r2SCAN run on Zn2Rh4FeTi (P4/mmm) finished: 3d-projected electron count per Zn site in the occupied bands = 10, occupied Zn 3d band center relative to the Fermi level = -6.94 eV
r2SCAN run on SrSiAs2O8 (C2/m) finished: stiffness coefficient c46 = -16.5 GPa
HSE06+D3 run on SnHf2Se5Te (Cm) finished: volume per atom = 27.3 Å3/atom
r2SCAN run on OsNbSi (Pnma), (013) face finished: workfunction = 4.50 eV
r2SCAN run on TiP2 (Pnma) finished: ε″ (interband, 0.5 eV) = 40, ε″ (interband, 0.75 eV) = 26, ε″ (interband, 1 eV) = 20, ε″ (interband, 1.25 eV) = 21, ε″ (interband, 1.5 eV) = 21, ε″ (interband, 2 eV) = 20
r²SCAN+rVV10 run on Ag3TeS4 (I-42m) finished: wavelength of the reflectance dip = 600 nm, minimum reflectance of the dip = 32 %
r2SCAN run on SnInAg2 (P4/mmm), Sn-119 Moessbauer spectrometry finished: tin isomer shift referenced to SnO2 or CaSnO3 = 2.48 mm/s, nuclear quadrupole splitting of Sn = 0.03 mm/s
r2SCAN run on Ca2NiAu3Al4 (P-4m2) finished: ε″ (interband, 3 eV) = 6.9, ε″ (interband, 5 eV) = 5.4
LDA run on ScAsO3 (R3m) finished: E_f = -2.63 eV per atom
r2SCAN run on B19 PtV finished: per cent change in a-axis length for a unit-cell volume change of 1 per cent = 0.34, percentage b-axis strain at 1% volumetric strain = 0.34, percent c-axis strain at 1% volumetric strain = 0.33
HSE06 run on MnCsTe2 (C2/m) finished: calculated electronic band gap = 0.34 eV
r2SCAN run on AgCoS2 (R-3m), (01-15) surface, ending in half a plane of Ag over S finished: calculated surface band gap = 0.47 eV